Computed values

compound, symmetry, system, functional, remark, result
Ba4Pt2Bi5, P2/m, -, r²SCAN+rVV10, -, density of electronic states at ε_F 0.35 per eV per atom
hexagonal titanium, No. 191, +1.2% [11̄00] uniaxial strain, HSE06, without LO-TO splitting, highest-frequency Γ mode without LO–TO splitting 250 1/cm
monoclinic Bi₃SbTe₆, No. 11, gallium in an interstitial position, a hydrogen-like model (on r²SCAN+rVV10's band mass), a hydrogen-like estimate, depth of the donor charge transition level from the CBM 0.00 eV
pyrite-type MgSe₂, -, electron trapped by its own lattice distortion, r2SCAN, -, self-trapping energy 0.68 eV; level position below the CBM 1.53 eV; lattice distortion energy 0.85 eV; hopping barrier 0.41 eV
trirutile Cr₂O₆Te, -, -, r²SCAN+U, -, ΔH_f -1.91 eV per atom
monoclinic CuNb₃O₈, No. 14, -, r2SCAN, without LO-TO splitting, highest-frequency Γ mode without LO–TO splitting 853 1/cm
rhombohedral manganese hexafluorotitanate, No. 148, -, r²SCAN+U, -, net spin moment 0.00 μB per atom
orthorhombic scandium monocarbide, No. 62, -, r2SCAN, -, degree of current spin polarization (negative when minority-spin dominated) 0.00 %; lowest Drude plasma frequency in any crystal direction 1.43 eV; ω_p (maximum over directions) 2.29 eV; resistivity–mean free path product 38.6 10⁻¹⁶ Ω m²; ρλ along the best axis 26.2 10⁻¹⁶ Ω m²; ρ_0λ along the worst transport axis 58.4 10⁻¹⁶ Ω m²
KNdS₂(101̄4)/AlF₃(112̄0) heterojunction, -, -, r²SCAN+rVV10 with HSE06 band edges, 4f levels left out, ΔE_v (KNdS₂ relative to AlF₃) 6.05 eV; ΔE_c (KNdS₂ relative to AlF₃) -1.63 eV
monoclinic Ag₃LiO₆Ru₂, No. 12, -, r2SCAN, -, Curie point temperature 181 K; total magnon bandwidth W_mag 184 meV
CaNiAu, Imma, -, PBEsol, -, minimum optical phonon frequency ω_min at the Γ point (imaginary modes negative) 66.85 1/cm; electron-phonon coupling strength λ 0.128; electronic mean free path at T = 300 K 15.09 nm
orthorhombic Cl₂CuN₄S₄, No. 62, -, r²SCAN+rVV10, -, m_e* along b 8.3 m_0; effective electron mass in the c direction 27 m_0
tetragonal MnMoNb₄, No. 123, -, r2SCAN, -, perceptual lightness L* 83; a* 0.00; color parameter b* 2; C* (CIELAB color) 2
tetragonal AcBrO₂Pb, No. 107, -, r²SCAN+rVV10, -, ⟨q_Bader⟩(Pb) 1.29 e; ⟨q_Bader⟩(Ac) 2.21 e; ⟨q_Bader⟩(O) -1.35 e; ⟨q_Bader⟩(Br) -0.79 e
orthorhombic GdCmZr₂O₇, No. 74, -, r2SCAN, -, DOS effective mass m_d* of the conduction band 0.69 m_0; effective density of states in the conduction band at 300 K 1.4e+19 cm^-3; spacing of the two lowest conduction bands in the spin channel of the CBM 0.78 eV; effective mass of a hole (m*_h) 8.4 m_0; effective hole mass for density of states calculations 13 m_0; effective density of states for holes at T = 300 K 1.2e+21 cm^-3
tetragonal Bi₂CLa₄, No. 139, -, r²SCAN+rVV10, -, density of electronic states at ε_F 0.78 per eV per atom